DFT results

* Nb4AlSb2 (space group I4/mcm): r²SCAN unit-cell volume 549.9 Å³, number of atoms in the cell 28, volume per atom 19.64 Å³
* baddeleyite-type TiO2 (space group P21/c): r²SCAN unit cell volume (Z = 4) 116.1 Å³
* lead cyanamide (space group Pnma): r²SCAN conventional cell volume 257.8 Å³, number of formula units Z 4
* ordered CdS0.6Se0.4 (space group I-4m2): Stillinger-Weber (force field) volume of the conventional unit cell (20 atoms) 519.0 Å³
* Mg3WP4 (space group P-1): r2SCAN+rVV10 conventional cell volume (80 atoms) 1442 Å³
* TaAu (space group P4/mmm): MACE-MPA-0 (machine-learned potential) unit cell volume 34.82 Å³, number of atoms in the cell 2
* FeGe16Si6O44(PO4) (space group C2): r²SCAN unit cell volume 1914 Å³, number of atoms in the cell 144, volume per atom 13.29 Å³
* OsFeNi6 (space group C2/m): GGA-PBE cell volume V 182.6 Å³, number of formula units Z 2
* TiTaRuAl (space group Pmmm): GGA-PBE (remark: doubtful: it relaxed to a cell whose proportions differ from the given one's by over 8%) unit cell volume (Z = 1) 62.77 Å³, volume per atom 15.69 Å³
* phosphorus pentoxide (space group Fdd2): r2SCAN+rVV10 volume of the conventional unit cell (56 atoms) 687.1 Å³, volume per atom 12.27 Å³
* ZnO (space group P63/mmc): PET-MAD-S 1.6+D3(BJ) (machine-learned potential) unit-cell volume (4 atoms) 53.28 Å³
* Si2H2Cl4 (space group P21/c): r2SCAN+D3(BJ) unit-cell volume (16 atoms) 368.0 Å³, volume per atom 23.00 Å³
* strontium orthosilicate (space group I4/mmm): r²SCAN volume of the conventional unit cell (14 atoms) 168.7 Å³
* NbRu2Al6 (space group Fmmm): mBEEF (remark: doubtful) volume of the conventional unit cell 525.1 Å³, number of formula units Z 4, volume per atom 14.59 Å³
* TmAgS2 (space group I41md): r²SCAN unit-cell volume 340.6 Å³, number of atoms in the cell 16
* MgScAu (space group P-62m): GGA-PBEsol volume of the unit cell 177.5 Å³, number of formula units Z 3
* GaLuO3 (space group P63/mmc): r2SCAN+rVV10 unit-cell volume (10 atoms) 128.1 Å³
* Ti2Cd (space group I4/mmm): r²SCAN unit cell volume 109.0 Å³, number of atoms in the cell 6
* Cd4SiTe6 (space group Cc): r2SCAN+rVV10 volume of the conventional unit cell 1420 Å³, number of formula units Z 4
* YCu2Si2 (space group P4/nmm): r²SCAN cell volume V 156.0 Å³, number of atoms in the cell 10
* silver tetraiodozincate (space group Pmn21): r2SCAN+rVV10 conventional cell volume 486.5 Å³, number of formula units Z 2
* HfRh2Zn (space group Fm-3m): PET-OMat-S (machine-learned potential) unit cell volume 246.8 Å³, number of formula units Z 4
* CdZnSe2 (space group P3m1): PBE+D3 volume of the conventional unit cell 101.6 Å³, number of formula units Z 1
* MgHgZn3S5 (space group Imm2): r²SCAN unit cell volume 426.8 Å³, number of formula units Z 2, volume per atom 21.34 Å³
* Ag2InAsTe4 (space group I-4): r²SCAN unit cell volume 543.2 Å³, number of formula units Z 2
* TiRuRhIn (space group F-43m): GGA-PBEsol conventional cell volume (16 atoms) 241.9 Å³
* Li6AgAuO2 (space group P-6m2): r²SCAN unit-cell volume (10 atoms) 149.6 Å³
* B1 indium phosphide: PET-OMat-S (machine-learned potential) volume of the conventional unit cell 169.8 Å³, number of atoms in the cell 8
* Fe5PdNi6 (space group Cmmm): EAM (force field) unit-cell volume (Z = 2) 278.8 Å³
* CsAuTe (space group Cmcm): r²SCAN unit cell volume 520.2 Å³, number of atoms in the cell 12
* TiNbCo5Pt (space group Pmm2): r²SCAN volume of the conventional unit cell 96.53 Å³, number of formula units Z 1, volume per atom 12.07 Å³
* Ba3In2As3P (space group Cm): r²SCAN cell volume V (18 atoms) 566.1 Å³